Calculated properties

When a (130) slab of Mo₃FeB₃ (#63) is calculated with r2SCAN meta-GGA (remark: on (130), next to B, Fe and Mo), the energy of N2's fragments side by side in r2SCAN is -2.32 eV.